Calculated properties

C10H8N2O2 [C2/c] by r²SCAN+rVV10 → electron band mass 6.90 m₀
hexagonal AlN(11-20) with a tetragonal Ba4As2O(001) overlayer by r²SCAN+rVV10 → work of interfacial separation 1.03 J/m2, minimum atom–atom distance between film and substrate 2.61 angstrom, interfacial dipole -0.64 eV
Ba3In3Al [C2/m] by r2SCAN → electron occupation of the 5p subshell per barium atom 6.0, occupied Ba 5p band centre relative to EF -14.10 eV, electron occupation of the 5s subshell per indium atom 1.4, occupied In 5s band centre relative to EF -5.09 eV, electron occupation of the 5p subshell per indium atom 2.7, occupied In 5p band centre relative to EF -1.44 eV
DyZn3 [Pnma] by r2SCAN → mean Dy Bader volume 17.3 Å³, mean Zn Bader volume 18.0 Å³
Y2NiSi [Amm2], keeping the Y2IrSi lattice by MACE-MPA-0 (machine-learned potential) → softest optical mode frequency at q = 0 (negative if unstable) 107.7 cm⁻¹
C8H12N4 [P-1], +2.4% uniaxial strain along [001] by SCAN0 → computed band-gap energy 5.9 eV
NiSbF5 [P-1] by r²SCAN+U → magnetic transition temperature (MFA) 75 K, Curie–Weiss temperature -75 K, energy width of the spin-wave spectrum 20 meV, maximum magnon velocity 11 km s⁻¹, lowest magnon propagation speed 1.2 km s⁻¹
Zr2Sn [I4/mmm], (110) surface, 13.1 Å film by WC (remark: doubtful: it includes the strain energy of another functional's geometry) → surface energy per unit area 1.6 J/m2
MoReOs6 [P-6m2] by r2SCAN → shear modulus μ 253 GPa, Young's modulus 629 GPa
Ba4Cr2NbS9 [P321] by r2SCAN → effective density of states in the valence band at room temperature 6.2e+19 per cm³, energy separation to the next valence band of the same spin 0.00 eV, absolute energy difference between the majority- and minority-spin VBMs 0.08 eV
RbTlBeCl4 [P21/m] by r²SCAN+rVV10 → distance between the nearest beryllium and chlorine atoms 2.02 angstrom, distance between the nearest rubidium and chlorine atoms 3.18 angstrom, distance between the nearest thallium and chlorine atoms 3.19 angstrom
trizinc tellurate [R3] by r2SCAN → effective longitudinal optical phonon frequency 59 meV
Ce5Nb2O12 [C2/m] by r²SCAN+U → computed band-gap energy 0.2 eV
Cs2CaZn2O4 [C2/m] by r2SCAN → me* (15° from a*) 0.36 m₀, electron effective mass along b 0.37 m₀, effective mass of electrons at an angle of 15° to the crystallographic c axis 0.44 m₀
Y4CuBi [P21/m] by r2SCAN → maximum ρλ over the transport axes 47.2 ×10⁻¹⁶ Ω m², degree of transport spin polarisation -7 %
Mg4ScNb3N8 [R-3m] by r2SCAN → formation enthalpy -1.3 eV per atom
SrZn2GaAl [Imm2] by r2SCAN → electric field gradient Vzz at Sr 2.47 ×10²¹ V/m², EFG asymmetry parameter η at the Sr site 0.07, abs(CQ) for Sr 18.2 MHz, highest ν_NQR(Sr) 3.03 MHz, electric field gradient Vzz at Ga -1.74 ×10²¹ V/m², EFG asymmetry parameter η at the Ga site 0.36
a-SiTaHfOx (Si:Ta:Hf = 37:33:30) by r2SCAN (remark: a learned potential made the glass) → dielectric constant κ (static) 10.781
Sc3NiRu2 [Cmmm] by r2SCAN → intraband plasma frequency 5.17 eV, root-mean-square Fermi velocity 6.10 ×10⁵ m/s, λ × ρ0 11.9 ×10⁻¹⁶ Ω m², smallest intraband plasma frequency 4.75 eV, maximum Drude plasma frequency 5.45 eV, ρλ product along the best axis 10.8 ×10⁻¹⁶ Ω m²
Ba2Nb5O9 [P4/mmm] by r2SCAN (remark: metallic, and in good metals electrons carry most of the heat) → Wiedemann–Franz estimate of κe at room temperature 31 W/mK, B/G ratio 1.68, longitudinal speed of sound 7.12 km s⁻¹, shear wave velocity 4.10 km s⁻¹, Debye sound velocity vD 4.56 km s⁻¹, T_Debye 572 K, minimum phonon thermal conductivity 1.5 W/mK
CeIrSi2 [Cmcm] by r2SCAN → intraband plasma frequency 2.69 eV, root-mean-square Fermi velocity 2.39 ×10⁵ m/s, λ × ρ0 19.0 ×10⁻¹⁶ Ω m², smallest intraband plasma frequency 1.54 eV, maximum Drude plasma frequency 3.20 eV, ρλ product along the best axis 14.2 ×10⁻¹⁶ Ω m²
HfTa3Cr8 [P3m1] by r2SCAN → shear modulus μ 80.7 GPa, Young's modulus 218 GPa, Poisson coefficient 0.35, volumetric mass density 11.3 g cm⁻³, bulk modulus 244 GPa, AU 0.26
ZnTi0.875Ge0.125O3 [R-3], random alloy by r2SCAN → volume 10 Å³ per atom
Na2VBr2Cl2 [Cmmm] by r²SCAN+U+rVV10 → conduction-band density-of-states effective mass 9.4 m₀, effective density of states in the conduction band at room temperature 7.3e+20 per cm³, splitting between the lowest CB and the next like-spin CB 0.13 eV, effective mass of holes 19 m₀, m*_DOS,h 25 m₀, effective density of states in the valence band at room temperature 3.1e+21 per cm³